Calculated properties

hexagonal CdTe (P6_3/mmc) by LDA → volume of the unit cell 127.6 Å³, number of atoms in the cell 4
trigonal As2O6Sr (P-31m) by RPBE → volume of the unit cell (Z = 1) 122.2 Å³, volume per atom 13.57 Å³
tetragonal Hg2Se4Sn (I-4) by HSEsol → volume of the unit cell 388.1 Å³, number of formula units Z 2
tetragonal Ga4HfRh5 (P4/mmm) by r2SCAN → volume of the unit cell (10 atoms) 142.2 Å³, volume per atom 14.22 Å³
trigonal S3SeSnTa (P3m1) by r²SCAN+D3(BJ) → volume of the unit cell 129.8 Å³, number of atoms in the cell 6
Li2YMnSe4 (P2/m) by r2SCAN → volume of the unit cell 169.0 Å³, number of formula units Z 1, volume per atom 21.13 Å³
hexagonal CrRu5 (P-62m) by r2SCAN → volume of the unit cell (6 atoms) 79.34 Å³
rhombohedral KNbO3 (R3m) by PET-MAD-S 1.6 (machine-learned potential) → volume of the unit cell (hexagonal axes) 196.4 Å³, number of atoms in the cell 15
monoclinic O4Rb2W (C2/m) by r2SCAN → volume of the unit cell (28 atoms) 572.3 Å³, volume per atom 20.44 Å³
Li7Sr3Si2 (P-3m1) by r2SCAN → volume of the unit cell 330.5 Å³, number of atoms in the cell 12
Cd4ZnS3Se2 (Imm2) by Stillinger-Weber (force field) → volume of the unit cell 496.3 Å³, number of formula units Z 2
orthorhombic BMo3 (Cmcm) by r2SCAN → volume of the unit cell 210.2 Å³, number of atoms in the cell 16, volume per atom 13.14 Å³
cubic Cl3CsSn (Pm-3m) by MS2 → volume of the unit cell (Z = 1) 175.8 Å³
monoclinic Cl4KOOs (C2/m) by r²SCAN+D3(BJ) → volume of the unit cell 308.3 Å³, number of atoms in the cell 14
TiZrSnS6 (Cm) by r²SCAN+D3(BJ) → volume of the unit cell (18 atoms) 394.1 Å³, volume per atom 21.89 Å³
tetragonal AgHf2 (I4/mmm) by PBEsol → volume of the unit cell 119.0 Å³, number of formula units Z 2